HSE06 gives tetragonal PtFr₂H₄ (space group No. 139) a stiffness matrix element C13 of 9.33 GPa, a stiffness matrix element C33 of 25.24 GPa, a stiffness matrix element C44 of 5.07 GPa, a VRH Poisson's ratio of 0.329, a longitudinal sound velocity vl (polycrystalline) of 1.780 km/s and an aggregate shear-wave velocity VS of 0.898 km/s.